First-principles data

* Zr6FeRu5 (Immm): DFT (r2SCAN) zirconium 4d density of states at the Fermi energy per eV per zirconium atom 0.27, iron 3d density of states at the Fermi energy per eV per iron atom 0.45, ruthenium 4d density of states at the Fermi energy per eV per ruthenium atom 0.20
* Fe4Co (I4/m): DFT (r2SCAN) iron 3d density of states at the Fermi energy per eV per iron atom 0.44, cobalt 3d density of states at the Fermi energy per eV per cobalt atom 0.17
* Tl3Mn2CrS6 (C2/m, No. 12): DFT (r2SCAN) avg. Bader vol. (Tl) 26.5 Å^3, avg. Bader vol. (Mn) 10.3 Å^3, avg. Bader vol. (Cr) 10.0 Å^3, avg. Bader vol. (S) 23.5 Å^3
* Nb3TeS3 (P63/m, No. 176), statistically disordered mixed crystal: r2SCAN+rVV10 mean atomic volume 20.9 A^3/atom